r²SCAN run on Sc₂Zr in Cmcm finished: worst-axis ρ0λ = 29.4 ×10⁻¹⁶ Ω m², current spin polarization = -36 %
r2SCAN + SOC run on LuAl₃C₃ in P6₃/mmc, valence-band holes (remark: The undoped crystal's own electrons and holes change the coefficient by 10 μV/K or more up to 10¹⁹ per cm³ at 600 K and up to 10²⁰ at 900 K, and the second set's often at heavier doping and lower temperature too. Those values, of which some even have their sign reversed, hang on the gap, and on giving electrons and holes the same relaxation time. r2SCAN usually makes a gap too narrow. HSE06 gives these bands a gap of 0.70 eV) finished: (S²σ/τ)_max at T = 600 K subject to abs(S) ≥ 100 μV/K = 11 ×10¹⁰ W/(m K² s)
r²SCAN run on Sr3PdPt8 in R-3m finished: calculated SOC-corrected band gap = 0.00 eV
r2SCAN+rVV10 run on AgBiTeSe in F-43m finished: density = 8.14 g/cm³, E_hull (compound itself excluded from the hull) = 30 meV per atom, cohesive energy (E_coh) = 2.97 eV atom⁻¹